Q: What does r2SCAN+rVV10 give for GeSiTe3 (space group P-31m)?
A: The mean Bader basin volume (Ge) is 19.1 Å³, the mean Bader basin volume (Si) is 16.3 Å³ and the mean Bader basin volume (Te) is 36.5 Å³.

Task: estimate the DFT (LDA) result for the neutral point defect V(Zn) (next to 4 S) in Cd2ZnS2Se (space group R3) (vs. pure elements, 48 atoms/cell).
Answer: defect formation energy 3.78 eV

Task: estimate the r2SCAN+D3(BJ) result for the point defect Ga(Sb) (3-fold site) in Sb2AsS2 (space group C2/m) (1 of 12 replaced).
Answer: lattice constant a 10.86 Å, lattice constant b 3.951 Å, lattice constant c 12.53 Å, mean distance from the doped site to its 3 nearest neighbours 2.367 Å and change in volume per atom 0.307 %

Q: What does DFT (r2SCAN) give for a (4 0 1)-oriented surface of Th5Pt2In4 (space group Pbam)?
A: The surface energy is 1.14 J/m².

Q: What does r2SCAN+U shifted to the HSE06 gap give for Zn2TaMoO6 (space group P2_1/m)?
A: The refractive index at long wavelengths is 2.31, the electronic permittivity is 5.35, the refractive index at 589 nm is 2.44, the birefringence at long wavelengths is 0.127, the birefringence at 589 nm is 0.184 and the onset of direct absorption at 1 per μm is 2.85 eV.

Task: estimate the optPBE-vdW result for the neutral point defect Pd(Ag) in ScPd2Ag (space group P4/mmm) (vs. pure elements, 32 atoms/cell).
Answer: defect formation energy -1.31 eV

Task: estimate the r2SCAN+U result for KCoCl3 (space group P63/mmc).
Answer: field gradient Vzz (K) 0.68 ×10²¹ V/m², field gradient's asymmetry (K) 0.00, quadrupole coupling size (K) 0.987 MHz, highest NQR line (K) 0.494 MHz, field gradient Vzz (Co) 8.65 ×10²¹ V/m² and field gradient's asymmetry (Co) 0.00

Task: estimate the DFT (r2SCAN) result for Hf2FeNi (space group P4/mmm).
Answer: interband ε2 (3 eV) 14 and interband ε2 (5 eV) 12

Q: What does r2SCAN+rVV10 give for CuS2Cl6 (space group P-1)?
A: The electron mass (at 6° from [111]) is 4.0 m_e, the electron mass (at 10° from [01−1]) is 5.7 m_e and the electron mass (at 17° from a) is 28 m_e.

Q: What does DFT (PBEsol) give for Cd4S3Te (space group Pm)?
A: The hole mass (harmonic mean over directions) is 0.206 m_e, the shear modulus (Hill average) is 15.76 GPa, the Young's modulus (Hill average) is 43.09 GPa, the Poisson's ratio (Hill average) is 0.368 and the longitudinal speed of sound in a polycrystal is 3.801 km/s.

Q: What does r2SCAN+rVV10 shifted to the HSE06 gap give for LaBiSe3 (space group Pnma)?
A: The refractive index at long wavelengths is 3.42, the electronic permittivity is 11.7, the refractive index at 589 nm is 4.28, the birefringence at long wavelengths is 0.093, the birefringence at 589 nm is 0.173 and the onset of direct absorption at 1 per μm is 2.03 eV.

Q: What does r2SCAN+rVV10 give for the P4/nmm PaAs2(001)/Imm2 Cu2GeTe3(010) interface?
A: The work of separation is 0.65 J/m², the shortest distance across is 2.37 Å and the contact potential is 0.03 eV.

Task: estimate the DFT (r2SCAN) result for Ti2Pt2InAl (space group P-6m2).
Answer: bulk modulus 159 GPa

Q: What does r2SCAN with HSE06 band edges give for the point defect Na(Si) in 3C-carborundum (remark: further charges may be stable)?
A: The zero phonon line (hole capture at charge -1) is 1.82 eV, the relaxation energy (hole capture at charge -1) is 0.39 eV, the mean phonon energy (hole capture at charge -1) is 75 meV, the lower bound on the Huang Rhys factor (hole capture at charge -1) is 5.2, the classical barrier to nonradiative capture (hole capture at charge -1) is 1.29 eV and the emission peak if radiative (hole capture at charge -1) is 1.42 eV.

Task: estimate the r2SCAN+rVV10 result for Cu2Al2Te3S (space group C2) (600 K).
Answer: lattice thermal conductivity (a) 3.6 W/(m K), lattice thermal conductivity (b) 3.1 W/(m K) and lattice thermal conductivity (c) 3.5 W/(m K)

Q: What does r2SCAN+rVV10 give for Cs2Pb2BrCl5 (space group Amm2)?
A: The electron density of states mass is 0.52 m_e, the effective density of conduction states at 300 K is 9.4e+18 per cm³, the distance to the next conduction band is 0.03 eV, the hole mass is 0.29 m_e, the hole density of states mass is 0.28 m_e and the effective density of valence states at 300 K is 3.6e+18 per cm³.